Simulation summary

Calculations on tetragonal Al2Co (space group No. 139) with DFT (r2SCAN) yield a unit cell volume of 176.1 Å³ and a number of formula units Z of 4.